Simulation summary

[DD-RSH-CAM] Ca5Ga2As6 (Pbam), Te on As's site, site 4h at 0.16 0.1 0.5 (remark: further charges may be stable): E(+/-) - E_VBM = 0.67 eV, E_CBM - E(+/-) = 0.09 eV
[vdW-DF-cx] YZnAl (P63/mmc), biaxially strained by -3.6% in the (0001) plane: theoretical bandgap = 0.00 eV
[DFT (r2SCAN)] Fe13Ge3 (Pm-3m): maximum local moment m_max = 2.89 μB, magnetisation μ0M = 2.02 T, absolute spin polarisation at the Fermi level = 48 %, lowest energy among non-FM spin configurations, referenced to FM = 101 meV per magnetic atom
[r2SCAN+rVV10] In3Al2P4Sb (R3m), biaxially strained by +4.5% in the (0001) plane: total energy per atom referenced to zero strain = 41.76 meV per atom, average in-plane stress (tensile positive) = 5.559 GPa
[PET-OMAD-S (machine-learned potential)] Sr2AgZn (Amm2): E_f = -0.21 eV/atom
[r2SCAN with HSE06 band edges] beta-Li3PO4 (Pmn21), Pm on Li's site, site 2a at 0 0.16 0, in the growth that favours it most (remark: further charges may be stable): formation energy at the VBM for charge state +2 = -5.39 eV, formation energy at the VBM for charge state +1 = 0.07 eV, formation energy at the VBM for charge state 0 = 5.00 eV, formation energy at the VBM for charge state -1 = 12.32 eV, formation energy at the VBM for charge state -2 = 19.53 eV, formation energy at the VBM for charge state -3 = 27.82 eV
[DFT (r2SCAN)] La3Ir (Pnma), neutral La vacancy, Wyckoff position 8d at (0.16, 0.07, 0.68), in the La-rich limit: E_f (unrelaxed) = 2.53 eV, total magnetic moment change ΔM = -2.5 μB
[r2SCAN+rVV10] Ba6As2PO (P21/c): EFG Vzz (As) = -3.14 ×10²¹ V/m², asymmetry parameter of the electric field gradient at As = 0.77, unsigned quadrupole coupling constant (QCC) of As = 23.6 MHz, highest NQR transition frequency for As = 12.9 MHz, EFG Vzz (P) = 2.05 ×10²¹ V/m², asymmetry parameter of the electric field gradient at P = 0.49
[DFT (r2SCAN)] Ca4RhAu3 (R-3m): width of the hyperbolic frequency range = 0.00 eV, mean imaginary part of the interband dielectric function from 800 to 2500 nm = 22
[r2SCAN with HSE06 band edges] TiNi in contact with AlGaN2(000-1) (remark: this method failed its lab check): electron barrier height = 1.55 eV, hole barrier height = 2.64 eV
[DFT (r2SCAN)] SrCaAl2Si2N6 (P1): Al 3p PDOS per atom integrated over occupied states = 0.9, centre of gravity of the occupied Al 3p states with respect to the top of the valence band = -3.66 eV, Si 3p PDOS per atom integrated over occupied states = 1.1, centre of gravity of the occupied Si 3p states with respect to the top of the valence band = -4.52 eV, N 2p PDOS per atom integrated over occupied states = 4.6, centre of gravity of the occupied N 2p states with respect to the top of the valence band = -2.79 eV
[DFT (PBEsol)] AgZnGaS3 (Cm): conduction-band effective mass = 0.14 m_0
[r2SCAN+rVV10 with HSE06 band edges] Im-3m Nb(110) on I-42m Cu2ZnSiTe4(001) (remark: this method failed a lab check: a barrier's change between two metals on one substrate): electron barrier height = 0.563 eV, hole barrier height = 0.315 eV
[r2SCAN+rVV10 with HSE06 band edges] cubic TbHg(100) deposited on orthorhombic CsPbBr3(010) (remark: this method failed a lab check: a barrier's change between two metals on one substrate; 4f levels left out): hole barrier height = 1.37 eV
[r2SCAN+rVV10 with HSE06 band edges] film of Os(0001) on SiO2(001) (α-cristobalite type): electron barrier height = 3.59 eV
[r2SCAN+rVV10] Ba4N2HCl (R-3m): Ba–N nearest-neighbor distance = 2.76 Å, Ba–H nearest-neighbor distance = 3.01 Å, Ba–Cl nearest-neighbor distance = 3.30 Å
[r2SCAN with HSE06 band edges] Y4N2S3 (Pnnm), O-for-N substitution, growth conditions giving the lowest defect formation energy (remark: further charges may be stable): midgap formation energy = -0.88 eV
[r2SCAN+rVV10] BaAgScSe3 (P21/m): ΔE_hull = 0.0 meV per atom, cohesion energy = 4.64 eV/atom, density = 5.71 g/cm^3
[DFT (r2SCAN)] HfO2 (Pca21), O interstitial (remark: the host may rearrange around O_i(+2)): E(2+/0) - E_VBM = 0.09 eV
[DFT (r2SCAN)] LaGaV2O8 (P-3m1): bulk modulus B0 = 114 GPa
[r2SCAN with HSE06 band edges] chalcopyrite BeSnP2, Be vacancy (remark: further charges may be stable): ZPL energy for hole capture by the -2 charge state = 0.87 eV, reorganisation energy λ for hole capture by a centre of charge -2 = 0.11 eV, PL band maximum ħω_max for radiative capture of a VBM hole in charge state -2 = 0.77 eV, emission FWHM at 300 K for hole capture in charge state -2 = 0.17 eV
[r2SCAN+rVV10] K4CeY3Te8 (R-3m): magnetisation μ0M = 0.020 T
[DFT (r2SCAN)] Hf3Ru (Immm): reflectivity at 450 nm = 52 %, reflectivity at 550 nm = 54 %, reflectivity at 633 nm = 55 %, reflectivity at 650 nm = 55 %
[DFT (r2SCAN)] RaPu(PO4)2 (C2/c): mean atomic volume = 13.4 Å³/atom
[DFT (r2SCAN)] PbHg3TeSe3 (Cm): lowest zone-center optical phonon frequency (negative if imaginary) = 18.98 cm⁻¹
[DFT (r2SCAN)] CdC7H2O6·3H2O (P1) (remark: signs depend on the cell's orientation): Pockels coefficient r43 = 0.73 pm/V, Pockels coefficient r21 = 0.55 pm/V, Pockels coefficient r61 = -0.40 pm/V, Pockels coefficient r62 = -0.40 pm/V, Pockels coefficient r11 = 0.31 pm/V, Pockels coefficient r41 = 0.30 pm/V
[r2SCAN+rVV10] Nb2Mo2O11 (C2/m): bulk modulus B0 = 80 GPa
[PET-MAD-S 1.6 (machine-learned potential)] PdAs2 (Pnnm): lowest zone-center optical phonon frequency (negative if imaginary) = 101.3 cm⁻¹
[DFT (r2SCAN)] Au2Al (Pnma), (001) slab, outermost layer Au, subsurface Au and Al: surface energy = 1.17 J/m²
[vdW-DF-cx] Pb3CdS2Se2 (R3m), biaxially strained by -2.25% in the (11-20) plane (remark: doubtful): conduction-band effective mass = 0.16 m_0
[DFT (r2SCAN)] Sc2Zr3N6 (C2/m): magnetic moment = 0.00 Bohr magnetons per atom
[r2SCAN+rVV10] rock-salt MgO(100) with an orthorhombic SrCaGe(100) overlayer: work of separation = 0.421 J/m², shortest distance across the interface = 2.65 Å, interfacial dipole = 0.576 eV